First-principles data

With r2SCAN+rVV10, we obtain for P63/mmc Tl(0001) on Pnma LaGaO3(110) a shortest nearest-neighbour distance across the interface of 2.65 angstrom and an interface dipole potential step ΔV of 0.49 eV. With DFT-r2SCAN, we obtain for ScHf3B2BiS (#156) an atomic volume of 17.8 Å³/atom. With r2SCAN+rVV10, we obtain for a film of orthorhombic Si2N2O(110) on cubic Ca3BiN(110) a work of interfacial separation of 1.84 J/m², a shortest nearest-neighbour distance across the interface of 1.67 angstrom and an interface dipole potential step ΔV of 2.06 eV. With r2SCAN+rVV10, we obtain for monolayer MoSe2 on Sn(101) an unrelaxed W_sep of 0.389 J/m², an interlayer distance of 3.088 angstrom, a WF of the contact of 4.361 eV and an E_vac(with sheet) − E_vac(without sheet) of 0.237 eV.